We ran r2SCAN meta-GGA on Ba$_3$WN$_4$ (Pbca) and found that its energy separation ΔE to the next valence band is 0.00 eV.
When Ni$_3$Sn (Pmmn) is calculated with r2SCAN meta-GGA, the Ni 3d projected DOS at the Fermi level (states/eV per Ni atom) is 0.62, the Sn 5s projected DOS at the Fermi level (states/eV per Sn atom) is 0.040 and the Sn 5p projected DOS at the Fermi level (states/eV per Sn atom) is 0.23.
When AuF$_5$ (gold pentafluoride) (C2/c) is calculated with r2SCAN+rVV10, the Au 5d electron count per atom (filled states) is 8.0, the Au 5d-band center vs. E$_F$ (occupied states) is -5.03 eV, the F 2p electron count per atom (filled states) is 5.4 and the F 2p-band center vs. E$_F$ (occupied states) is -2.46 eV.
We ran r2SCAN+rVV10 on Sn$_6$Te$_3$Se$_2$S (C2/m) and found that its imaginary part of the dielectric constant due to interband transitions at 0.5 eV is 12, its imaginary part of the dielectric constant due to interband transitions at 0.75 eV is 17, its imaginary part of the dielectric constant due to interband transitions at 1 eV is 29, its imaginary part of the dielectric constant due to interband transitions at 1.25 eV is 36, its imaginary part of the dielectric constant due to interband transitions at 1.5 eV is 49 and its imaginary part of the dielectric constant due to interband transitions at 2 eV is 55.
When F-43m BAs(110) on Fddd Ag2SO4(011) is calculated with r2SCAN+rVV10 with HSE06 band edges, the VBO (BAs − Ag$_2$SO$_4$) is 1.90 eV and the CBO (BAs − Ag$_2$SO$_4$) is 0.493 eV.
We ran r2SCAN meta-GGA on Mn3AlC (Pm-3m) and found that its density of electronic states at ε$_F$ is 0.52 per eV per atom.
When La$_2$Rh$_3$ZnSi$_4$ (P$\bar{4}$m2) is calculated with r2SCAN meta-GGA, the energy width ΔE of the hyperbolic window is 0.00 eV and the mean imaginary dielectric constant ε₂ due to interband transitions at wavelengths of 800 to 2500 nm is 36.
When LaNiIrSnP (P4/nmm) is calculated with r2SCAN meta-GGA, the real relative permittivity (n² − k²) at 633 nm is 0.51 and the imaginary part of the dielectric constant at a wavelength of 633 nm is 16.
We ran GW (G0W0@r2SCAN) on CuGaTeSe (Cc) and found that its quasiparticle residue at the top of the valence band is 0.72 and its Z(CBM) is 0.77.
We ran r2SCAN meta-GGA on a ReB$_2$/InAlAs$_2$(110) stack and found that its interfacial energy per unit area (γ$_{int}$) is 2.73 J m⁻².
We ran GGA-PBEsol on Cs$_5$AuS$_2$Se (P4/mmm) and found that its volume per atom is 50.1 Å3/atom.
When Sr$_2$MnO$_3$ (Immm) is calculated with GGA-PBEsol, the net magnetic moment μ is 0.52 μB per atom.